tetragonal Au3BaSi in I4mm, No. 107 by DFT (r2SCAN) => unit-cell volume (10 atoms) 226.4 Å³
tetragonal InCo2U2 in P4/mbm, No. 127 by DFT (PBEsol) => cell volume V 173.4 Å³, number of atoms in the cell 10, volume per atom 17.34 Å³
tetragonal CoNa2P2O7 in P42/mnm, No. 136 by r2SCAN+U => unit cell volume (Z = 4) 616.3 Å³
InAl2P3 in P3m1 by DFT (PBEsol) => volume of the unit cell (Z = 1) 132.2 Å³
tetragonal Zn2V in I4/mmm, No. 139 by r2SCAN+rVV10 => volume of the unit cell (6 atoms) 81.78 Å³
orthorhombic TaAl3O7 in C2221, No. 20 by DFT (PBEsol) => unit cell volume (44 atoms) 441.1 Å³
Y3PdAg2 in P4/mmm by BEEF-vdW => unit cell volume (6 atoms) 142.1 Å³
monoclinic In4TiZr3Sc4 in C2/m, No. 12 by DFT (PBEsol) => cell volume V (24 atoms) 513.3 Å³
In2Al in I4/mcm by DFT (PBEsol) => cell volume 276.3 Å³, number of formula units Z 4
cubic ZrScGe4 in F-43m, No. 216 by DFT-LDA => unit cell volume (24 atoms) 423.8 Å³
monoclinic GaMnF5 in C2/c, No. 15 by r2SCAN+U => conventional cell volume 357.3 Å³, number of atoms in the cell 28
tetragonal Ca4PTe2Cl in I4/mmm, No. 139 by DFT (r2SCAN) => conventional cell volume (Z = 2) 472.0 Å³
trigonal Sc2Ge2Te5 in P-3m1, No. 164 by rVV10 => cell volume V 267.8 Å³, number of atoms in the cell 9
cubic RhTe in F-43m, No. 216 by PET-OMAD-S (machine-learned potential) => conventional cell volume 201.4 Å³, number of formula units Z 4
orthorhombic Cd3Mg2Se2Te3 in Imm2, No. 44 by SevenNet-0 (machine-learned potential) => cell volume V 654.7 Å³, number of formula units Z 2
K2BiSbO4 in C2 by MACE-MPA-0+D3(BJ) (machine-learned potential) => conventional cell volume 297.4 Å³, number of formula units Z 2